HSE predicts that a statistically disordered mixed crystal of BiSbMgO6 (P42/mnm, #136) has a computed gap bowing of 1.56 eV.

HSE gives a random alloy of Bi2Te2Se0.4S0.6 (R-3m) a computed gap bowing of 0.08 eV.